Calculated properties

1. Ag2Zn(CO3)2 in R-3: r2SCAN shifted to the HSE06 gap E_onset (direct absorption, α = 1/μm) 3.81 eV, calculated absorption onset energy minus bandgap 0.68 eV, E_onset (direct absorption, α = 10/μm) 5.68 eV, direct absorption coefficient at 589 nm 0.00 per μm, ideal solar cell efficiency for a 0.5 μm thick absorber with direct absorption only 0.3 %
2. (10-10) Hf6Sn2Ge surface in P-62m, 19.6 Å film: optB88-vdW (remark: doubtful: it includes the strain energy of another functional's geometry) specific surface energy 1.88 J/m^2
3. AgCuZnSiTe4 in I-4: HISS C33 72.55 GPa, C44 30.95 GPa, frequency of the highest optical mode at Γ in the computed cell 355.9 cm^-1, polycrystalline Poisson's ratio ν (Hill average) 0.303, isotropic aggregate V_P 3.779 km/s, transverse acoustic velocity v_T in polycrystalline form 2.008 km/s
4. Ga6P5As in P31m, (10-10) surface, 5.8 Å film: HISS E_vac − E_CBM 4.34 eV
5. ordered Hf0.75Ti0.25Bi in Pmmn: r2SCAN+rVV10 average volume of hafnium atoms by Bader partitioning 18.5 Å3, average volume of titanium atoms by Bader partitioning 14.0 Å3, average volume of bismuth atoms by Bader partitioning 34.6 Å3
6. CaAg2S2 in P-3m1: DFT-PBEsol lowest zone-center optical phonon frequency (negative if imaginary) 78.60 cm^-1, optical absorption threshold at 10 per micron 2.708 eV, reflectivity at 589 nm 25.31 %, refractive index at a wavelength of 589 nm 2.985, Im(ñ) at 589 nm 0.328, refractive index at a wavelength of 193 nm 2.020
7. Eu4Os6O19 in I23, 189Os Mössbauer effect: DFT-r2SCAN Os Mössbauer isomer shift with respect to the ¹⁸⁹Ir source -0.04 mm/s
8. K6MnS4 in P63mc: r2SCAN+rVV10 shear modulus G 12.6 GPa, Young's modulus (Y) 32.5 GPa, Poisson's ratio 0.29, density ρ 2.19 g/cm^3, bulk modulus under hydrostatic loading 25.7 GPa, universal elastic anisotropy (A_U) 0.10
9. wurtzite GaN, C–S defect pair (C_Ga–S_N): DFT-HSE06 association energy (Fermi level at the valence band maximum, positive = bound) 0.33 eV, association energy (Fermi level in the middle of the gap, positive = bound) 0.49 eV
10. CsAuMnTe2 in Cmme, spins up-up-down: LDA+U magnetization M 0.33 μB/atom
11. NaGa2I8 in C2/m: DFT-HSE06 magnitude of the largest I magnetic moment within atomic spheres 0.14 μ_B
12. CsTm(SeO3)Cl2 in P21/c: DFT-r2SCAN average volume of cesium atoms by Bader partitioning 38.6 Å3, average volume of thulium atoms by Bader partitioning 12.6 Å3, average volume of selenium atoms by Bader partitioning 18.5 Å3, average volume of chlorine atoms by Bader partitioning 35.8 Å3, average volume of oxygen atoms by Bader partitioning 15.1 Å3
13. Pd5SnTe2 in Pbam: DFT-r2SCAN calculated bandgap energy 0.00 eV
14. Zr7SnNb2C4N6 in P1, close pair: SG4 (remark: doubtful: it includes the strain energy of another functional's geometry) energy of the pair relative to the two isolated defects -0.095 eV
15. Y3GaO6 in Cmc21, holes: r2SCAN+SOC Seebeck coefficient S at T = 900 K and doping concentration 1e+18 cm⁻³ 772 μV/K, Seebeck coefficient S at T = 900 K and doping concentration 1e+19 cm⁻³ 574 μV/K, Seebeck coefficient S at T = 900 K and doping concentration 1e+20 cm⁻³ 376 μV/K, Seebeck coefficient S at T = 900 K and doping concentration 1e+21 cm⁻³ 184 μV/K
16. cubic Lu2O3(110)/monoclinic Cu2SiS3(010) heterostructure: r2SCAN+rVV10 with HSE06 band edges valence band discontinuity ΔE_v (positive if higher in Lu2O3) -3.02 eV, conduction band discontinuity ΔE_c (positive if higher in Lu2O3) 0.19 eV
17. (100) ordered TiGe0.5Si1.5 surface in Pmmn, top layer Ti2GeSi3, then Ti2GeSi3: DFT-r2SCAN isotropic surface stress f (tensile positive) 2.1 N/m
18. ordered Hf0.5Zr0.5O2 in Pc, Al–F defect pair (Al_Zr–F_O), an ordered alloy: DFT-r2SCAN lowest calculated energy vs. the NN pair (charge 0, separation 3.53 Å) 0.30 eV, lowest calculated energy vs. the NN pair (charge 0, separation 3.69 Å) 0.41 eV, lowest calculated energy vs. the NN pair (charge 0, separation 4.5 Å) 0.38 eV, lowest calculated energy vs. the NN pair (charge 0, separation 4.75 Å) 0.42 eV, lowest calculated energy vs. the NN pair (charge 0, separation 4.79 Å) 0.45 eV, lowest calculated energy vs. the NN pair (charge 0, separation 4.82 Å) 0.48 eV
19. Sr2Al2O5 in Ima2, (310) surface: r2SCAN+rVV10 (remark: may be polar) specific surface energy 2.08 J/m^2
20. Zn2Si2As3P in C2, Nb on Si's site, in the growth that favours it most: r2SCAN with HSE06 band edges formation energy in the +1 charge state with the Fermi level at the valence band maximum 1.69 eV, formation energy in the 0 charge state with the Fermi level at the valence band maximum 2.21 eV, formation energy in the -1 charge state with the Fermi level at the valence band maximum 3.46 eV, formation energy in the -2 charge state with the Fermi level at the valence band maximum 5.85 eV
21. scheelite-type LiEuF4: r2SCAN shifted to the HSE06 gap zero-frequency electronic refractive index 1.47, ε_inf 2.15, refractive index at a wavelength of 589 nm 1.47, long-wavelength birefringence 0.019, birefringence at 589 nm 0.020, Abbe value 110
22. WBSe3 in P-3m1: rev-vdW-DF2 ΔH_f -0.39 eV per atom
23. AgIn3Sn in Fmmm: DFT-r2SCAN ρλ product along the least favorable axis 18.6 ×10⁻¹⁶ Ω m²
24. CoZn3 in P63/mmc: DFT-r2SCAN volume-normalized absorption cross section of a small nanosphere in water (400–700 nm) 14 μm²/μm³, volume-normalized absorption cross section of a small nanosphere in water (700–1350 nm) 4.1 μm²/μm³
25. SnGeSe3 in R-3: vdW-DF3-opt1 atomic volume 24.9 Å³/atom
26. SrAgSnTe3 in P21/m: r2SCAN+rVV10 average volume of silver atoms by Bader partitioning 20.8 Å3, average volume of strontium atoms by Bader partitioning 20.5 Å3, average volume of tin atoms by Bader partitioning 22.8 Å3, average volume of tellurium atoms by Bader partitioning 40.6 Å3
27. PbMg3SeTe3 in Pmm2: optB88-vdW calculated bandgap energy 1.57 eV
28. Mg4VO5 in I4/m, at 600 K: r2SCAN+U cubic-to-harmonic force ratio in percent at classical thermal displacements 18, percentage of the inverse lifetime of heat-carrying phonons due to four-phonon collisions 12, Wigner coherence term as a percentage of total κ_L 6
29. BaAl4O7 in Pnma: DFT-r2SCAN bulk modulus B 39 GPa
30. Ti4PdZn3 in Pmma: DFT-r2SCAN first-neighbor distance r(Ti–Zn) 2.76 Å, first-neighbor distance r(Pd–Zn) 2.77 Å
31. GaMo4S8 in R3m: DFT-r2SCAN shear modulus G 55.6 GPa, Young's modulus (Y) 140 GPa, Poisson's ratio 0.26, density ρ 5.03 g/cm^3, bulk modulus under hydrostatic loading 97.6 GPa, universal elastic anisotropy (A_U) 0.08
32. CaSn(H2PO2)6 in R-3: r2SCAN+rVV10 3p-projected electron count per P site in the occupied bands 1.9, mean energy of the filled phosphorus 3p states measured from the valence band edge -4.85 eV, 2p-projected electron count per O site in the occupied bands 5.0, mean energy of the filled oxygen 2p states measured from the valence band edge -2.40 eV